First-principles data

Within hybrid DFT (HSE06), β-aluminum titanate (No. 63) (ε = +2% along [001], all other strain components zero) is found to have a calculated energy band gap of 4.73 eV.

Within hybrid DFT (HSE06), LiBa4Ge2ON5 (No. 2) is found to have a calculated energy band gap of 2.79 eV.

Ta4Zr2C3 (No. 156) was studied in HSE12s+SOC, where its calculated energy band gap equals 0.00 eV.

ZnAt2 (No. 164) was studied in HSE06+D3, where its calculated energy band gap equals 2.18 eV.

gamma-Ge3N4 (Fd-3m) was studied in evGW0@PBEsol, where its calculated energy band gap equals 3.29 eV.

Within hybrid DFT (HSE06), Cm(OH)3 (No. 176) is found to have a calculated energy band gap of 4.88 eV.

CsKSnF4 (No. 107) was studied in r2SCAN+rVV10, where its calculated energy band gap equals 4.01 eV.

Cd2GeI6 (No. 166) was studied in hybrid DFT (HSE06), where its calculated energy band gap equals 2.67 eV.